First-principles data

Crystal, Space group, System, Functional, ΔE_f [eV]
orthorhombic Pt3Si, -, "neutral V(Si) defect, Si-rich chemical potentials", r²SCAN, 2.45
InYSe3, R3c, "neutral V(Se) defect, 30-atom supercell, referenced to the pure elements", r²SCAN, 2.32